Ga$_2$AgCuS$_3$Te in #8 by DFT-r2SCAN (remark: doubtful) → hole conductivity effective mass (directional harmonic mean) 0.366 m_0
Ba$_3$Tl$_4$O$_9$ in #146 by DFT-r2SCAN → Tl 6s electron count per atom (filled states) 0.8, band center ε_6s − E$_{VBM}$ of occupied Tl states -5.26 eV, Tl 6p electron count per atom (filled states) 0.8, band center ε_6p − E$_{VBM}$ of occupied Tl states -2.82 eV, Ba 5p electron count per atom (filled states) 5.9, band center ε_5p − E$_{VBM}$ of occupied Ba states -11.18 eV
ULa$_6$O$_{12}$ in #148 by DFT-r2SCAN (remark: without LO-TO splitting) → highest phonon wavenumber at q = 0 (without LO–TO splitting) 691 cm^-1
AlZnCu$_2$Sr$_2$ in #72 by DFT-r2SCAN → cell volume per atom 23.9 Å³/atom
KMoO2(AsO4) in Pnma by DFT-HSE06 → theoretical minimum direct band gap 4.46 eV, theoretical band gap in the presence of spin-orbit coupling 4.28 eV
calcite-type VBO$_3$ in #167 by r²SCAN+U shifted to the HSE06 gap → ordinary refractive index at 589 nm 2.06, refractive index at 589 nm for light polarized along c 2.01
Ti$_2$PbSrO$_6$ in #38 by DFT-r2SCAN → electric field gradient V$_{zz}$ at Sr 3.14 ×10²¹ V/m², quadrupole asymmetry parameter for strontium 0.20, abs(C$_Q$) for Sr 23.1 MHz, highest pure quadrupole resonance frequency of strontium 3.84 MHz, electric field gradient V$_{zz}$ at Pb -10.3 ×10²¹ V/m², quadrupole asymmetry parameter for lead 0.15
PtIr$_2$Mo$_2$B$_5$ in #44 by DFT-r2SCAN → bulk elastic modulus 295 GPa